DFT results

| Compound | Space group | Method | Volume of the unit cell [Å³] | Number of atoms in the cell | Volume per atom [Å³] |
|---|---|---|---|---|---|
| MgBeCd4Se2Te4 | C2 | OFR2 | 707.7 | 24 | 29.49 |